Computed values

## Pd2SrF8 in C2/m
r2SCAN shifted to the HSE06 gap results
refractive index at 589 nm (perpendicular to the bc plane): 1.72
refractive index at 589 nm (along b): 1.77
refractive index at 589 nm (along c): 2.44

## gillardite (Cu3NiO6H6Cl2)
HSE06 results
sizes of the largest moments within atomic spheres (Ni): 1.72 μB
sizes of the largest moments within atomic spheres (Cu): 0.77 μB